First-principles data

crystal, symmetry, theory, T_CW [K]
Ti12CuZn3, P4/mmm, r²SCAN, 58
Sr2GaRuO6, Fm-3m, r²SCAN, -325
1T-LiTiS2, P-3m1, r²SCAN, 254
Ti2PtAu, P4/mmm, r²SCAN, 317
FeOF, Pnma, r²SCAN, -1390
Tl2InVF6, P-1, r²SCAN+U, -0.46
6H-perovskite Ba3BiRu2O9, -, r²SCAN, 441
1:2 ordered perovskite Ba3CoTa2O9, -, r²SCAN+U, -2.8
Gd6Al2SiS14, P3, r²SCAN, -8.3